First-principles data

trigonal Ti<sub>7</sub>Hf<sub>3</sub>Sc<sub>2</sub>N<sub>12</sub> (space group P-3m1) by DFT-r2SCAN → conventional cell volume (24 atoms) 247.7 Å³
YSi2 (space group P6/mmm) by DFT-HSE06 → conventional cell volume (3 atoms) 56.64 Å³, volume per atom 18.88 Å³
PdNiGeSi (space group Pmn21) by DFT-PBE → conventional cell volume 115.7 Å³, number of formula units Z 2, volume per atom 14.46 Å³
tetragonal CrLiF<sub>4</sub> (space group I4<sub>1</sub>/amd) by PBE+U → conventional cell volume (Z = 4) 275.6 Å³
Al4AsSb3 (space group R3m) by PET-OMAD-S (machine-learned potential) → conventional cell volume (hexagonal axes) 660.4 Å³, number of atoms in the cell 24
orthorhombic NiSiS (space group Pca2<sub>1</sub>) by MACE-MPA-0 (machine-learned potential) → conventional cell volume (Z = 4) 175.2 Å³
Sc2Ti3Co2 (space group C2/m) by DFT-r2SCAN → conventional cell volume (Z = 2) 236.5 Å³
rhombohedral cesium hexafluoroiodate(V) (space group R-3) by DFT-r2SCAN → conventional cell volume (hexagonal axes, 24 atoms) 445.2 Å³
NaRhTe2 (space group R-3m) by TM → conventional cell volume (hexagonal axes) 295.2 Å³, number of formula units Z 3, volume per atom 24.60 Å³
Heusler GaVMn<sub>2</sub> by DFT-PBEsol → conventional cell volume (16 atoms) 188.5 Å³
monoclinic diantimony trisulfide (space group P2<sub>1</sub>/m) by r2SCAN+D3(BJ) → conventional cell volume (Z = 2) 250.1 Å³, volume per atom 25.01 Å³
Cs2PbO3 (space group Cmc21) by DFT-PBEsol → conventional cell volume (24 atoms) 530.5 Å³
orthorhombic InPt<sub>5</sub> (space group Cmmm) by DFT-PBEsol → conventional cell volume (12 atoms) 187.5 Å³, volume per atom 15.62 Å³
orthorhombic Al<sub>2</sub>CuW (space group Cmmm) by DFT-r2SCAN → conventional cell volume 114.9 Å³, number of formula units Z 2, volume per atom 14.36 Å³
orthorhombic Sn<sub>2</sub>MgO<sub>5</sub> (space group Cmcm) by PET-OMAD-S (machine-learned potential) → conventional cell volume (Z = 4) 418.7 Å³
cubic ZnMgSi (space group F-43m) by BEEF-vdW → conventional cell volume 229.8 Å³, number of formula units Z 4